[DFT-HSE06] ZnSi0.75Ge0.25As2 in I-42d, #122, random-alloy phase: gaps to the conduction edge at other points (zone-boundary point k = (0.5, 0.5, 0)) = 1.78 eV, gaps to the conduction edge at other points (near k = (0.07, 0, 1)) = 1.79 eV